Calculated properties

Task: estimate the r2SCAN+rVV10 with HSE06 band edges result for Cmc21 SrBi2Ta2O9(110) on P63/mmc InGaO3(0001).
Answer: valence-band edge of SrBi$_{2}$Ta$_{2}$O$_{9}$ above that of InGaO$_{3}$ 0.44 eV and conduction-band edge of SrBi$_{2}$Ta$_{2}$O$_{9}$ above that of InGaO$_{3}$ 0.88 eV

Task: estimate the r2SCAN+rVV10 with HSE06 band edges result for a cubic GaN(111)A/hexagonal YCuO$_{2}$(11$\bar{2}$0) stack.
Answer: valence-band edge of GaN above that of YCuO$_{2}$ -0.615 eV and conduction-band edge of GaN above that of YCuO$_{2}$ -1.54 eV

Q: What does r2SCAN+rVV10 with HSE06 band edges give for F-43m InSb(110) on Pnma SrZrO3(001)?
A: The valence-band edge of InSb above that of SrZrO$_{3}$ is 3.48 eV and the conduction-band edge of InSb above that of SrZrO$_{3}$ is -1.74 eV.

Task: estimate the r2SCAN+rVV10 with HSE06 band edges result for an orthorhombic Mg$_{2}$SiO$_{4}$(010)/rhombohedral AlF$_{3}$(01$\bar{1}$2) stack.
Answer: valence-band edge of Mg$_{2}$SiO$_{4}$ above that of AlF$_{3}$ 3.22 eV and conduction-band edge of Mg$_{2}$SiO$_{4}$ above that of AlF$_{3}$ -0.75 eV